Computed values

At the PBEsol+DMFT level, Au2AgCuBa4O8 (space group I4/mmm, No. 139) (at 10 gigapascals) shows an electronic specific heat coefficient of 19.38 mJ/(mol K²). According to r2SCAN meta-GGA, SrSO4 (space group P21/c) has a vibrational entropy S_vib at T = 50 K of 10.2 J/(mol K), a vibrational entropy S_vib at T = 100 K of 36.0 J/(mol K), a vibrational entropy S_vib at T = 200 K of 82.8 J/(mol K), a vibrational entropy S_vib at T = 298 K of 118.8 J/(mol K), a vibrational entropy S_vib at T = 600 K of 199.2 J/(mol K) and a vibrational entropy S_vib at T = 1000 K of 268.8 J/(mol K). Measurements on SrSO4 (Pnma) find a standard entropy of 28.1 cal/(mol K) (298 K). According to r2SCAN meta-GGA, Sn2Rh4YLa (space group P-6m2, No. 187) has an E_hull of 40 meV/atom, a cohesive energy of the solid of 5.31 eV per atom, an electronic density of states at the Fermi level N(E_F) of 0.52 per eV per atom, a bare linear specific-heat coefficient γ_b of 9.76 mJ/(mol K²), a crystal density of 9.02 g/cm^3 and a formation energy E_f calculated with spin–orbit coupling (SOC) of -0.771 eV per atom. According to r2SCAN+U, TmCrO4 (space group I4122) has a vibrational entropy S_vib at T = 50 K of 7.8 J/(mol K), a vibrational entropy S_vib at T = 100 K of 31.8 J/(mol K), a vibrational entropy S_vib at T = 200 K of 81.6 J/(mol K), a vibrational entropy S_vib at T = 298 K of 123.0 J/(mol K), a vibrational entropy S_vib at T = 600 K of 210.6 J/(mol K) and a vibrational entropy S_vib at T = 1000 K of 282.6 J/(mol K). According to r2SCAN meta-GGA, VHf2Si2 (space group P4/mbm, No. 127) has an E_hull of 37 meV/atom, a cohesive energy of the solid of 6.12 eV per atom, an electronic density of states at the Fermi level N(E_F) of 0.44 per eV per atom, a bare linear specific-heat coefficient γ_b of 5.15 mJ/(mol K²), a crystal density of 9.36 g/cm^3 and a formation energy E_f calculated with spin–orbit coupling (SOC) of -0.779 eV per atom. According to r2SCAN meta-GGA, AlNiEr (space group P-62m, No. 189) has an E_hull of 8 meV/atom, an electronic density of states at the Fermi level N(E_F) of 0.73 per eV per atom, a bare linear specific-heat coefficient γ_b of 5.19 mJ/(mol K²) and a crystal density of 8.02 g/cm^3. According to r2SCAN meta-GGA, Al3Fe4Mn (space group P4/mmm, No. 123) has an E_hull of 107 meV/atom, a cohesive energy of the solid of 4.23 eV per atom, an electronic density of states at the Fermi level N(E_F) of 0.46 per eV per atom, a bare linear specific-heat coefficient γ_b of 8.56 mJ/(mol K²) and a crystal density of 5.82 g/cm^3. At the r2SCAN+rVV10 level, CaSb3Se6 (space group P2_1/m, No. 11) shows an E_hull of 56 meV/atom, a cohesive energy of the solid of 3.31 eV per atom, an electronic density of states at the Fermi level N(E_F) of 0.25 per eV per atom, a bare linear specific-heat coefficient γ_b of 6.0 mJ/(mol K²), a crystal density of 5.38 g/cm^3 and a formation energy E_f calculated with spin–orbit coupling (SOC) of -0.622 eV per atom.